crystal & space group & case & functional & remark & complex binding energy (positive = bound) for Si$_{Hf}^{•}$ + Ti$_{Hf}^{•}$ -> (Si$_{Hf}$–Ti$_{Hf}$)$^{••}$ [eV] \\
\hline
HfO2 & Pca21 & Si on Hf's site next to Ti on Hf's site & r²SCAN & the host may rearrange around Si_Hf–Ti_Hf(+2) & 0.45 \\